First-principles data

the Sr-Pb compound SrPb₂ in P3̄m1 was studied in RPA@r²SCAN, where its ΔE_f equals -0.41 eV/atom.
BaFeSi₄O₁₀ in P4/ncc was studied in r²SCAN+U, where its electron DOS effective mass equals 0.34 m_0, its CB effective density of states at 300 K equals 5e+18 cm^-3, its gap to the next-higher conduction band in the same spin channel equals 0.32 eV, its absolute energy difference between the majority- and minority-spin conduction band edges equals 0.27 eV, its m_dh* equals 12 m_0 and its N_v at 300 K equals 1.1e+21 cm^-3.
Within r²SCAN+rVV10, Rb₂SBr₆ in Fm3̄m is found to have a VB1–VB2 splitting of 0.00 eV.
Within r²SCAN+rVV10, non-crystalline As₃₄Se₃₂S₃₄ (remark: a learned potential made the glass) is found to have a ρ of 3.68 g/cm3.
As-site Se in InAsS₃ in Cmc2₁ was studied in r²SCAN+rVV10 with HSE06 band edges (remark: further charges may be stable), where its no-phonon line energy for electron trapping by the defect in charge state +1 equals 0.80 eV, its Franck-Condon shift d_FC for capture of an electron by a center of charge +1 equals 0.80 eV, its mean phonon energy E_ph for capture of an electron by the +1 charge state equals 19 meV, its lower bound on the electron–phonon coupling strength (Huang–Rhys S) for electron capture at defect charge +1 equals 41.9 and its classical NMP barrier (e⁻ capture, initial charge state +1) equals 0.00 eV.
Within r²SCAN+rVV10, SrTe (100) on CdTe (110), lattice match 2 is found to have a work of interfacial separation of 0.259 J m⁻², a shortest nearest-neighbour distance across the interface of 3.06 angstrom and an interface dipole of -0.777 eV.
the interface between RhBi and H-terminated diamond (111) was studied in r²SCAN, where its interfacial energy equals -0.62 J m⁻².
Holes in Be₂TeS in I4̄2d was studied in r²SCAN+SOC, where its maximum power factor divided by relaxation time at 300 K equals 9.2 ×10¹⁰ W/(m K² s), its maximum power factor divided by relaxation time at 600 K equals 29 ×10¹⁰ W/(m K² s) and its maximum power factor divided by relaxation time at 900 K equals 50 ×10¹⁰ W/(m K² s).
the lanthanum gallium telluride La₃GaTe₂ in C2/m (temperature: 300, mass of: Te, mass: 50.0) was studied in Boltzmann equation in r²SCAN, with Te's mass set to 50, where its average phonon linewidth-to-frequency ratio at 300 K from the r2SCAN Boltzmann transport equation with the mass of one element modified equals 0.85 %, its wave-like tunneling fraction of the lattice thermal conductivity at 300 K from the Boltzmann transport equation in r2SCAN with the mass of one element altered equals 1.90 %, its four-phonon contribution to the total scattering rate of heat-carrying phonons at 300 K with one element's mass modified (BTE, r2SCAN) equals 8.8 % and its mean free path above which phonons carry half of the heat at 300 K (Boltzmann transport equation, r²SCAN, altered mass for one element) equals 57.8 nm.
the lanthanum silver sulfide LaAg₅S₄ in C2/m was studied in r²SCAN (remark: has imaginary modes; without LO-TO splitting), where its highest-frequency Γ mode without LO–TO splitting equals 288 1/cm.
Within r²SCAN+rVV10 with HSE06 band edges, a film of BaPdS₂ (010) on Hf₂N₂S (011̄1) is found to have a valence band discontinuity ΔE_v (positive if higher in the film) of 0.177 eV and a conduction band discontinuity ΔE_c (positive if higher in the film) of -0.371 eV.
the tantalum molybdenum carbide Ta₄MoC₄ in P3m1 was studied in r²SCAN, where its shear modulus G equals 172 GPa and its Young modulus equals 436 GPa.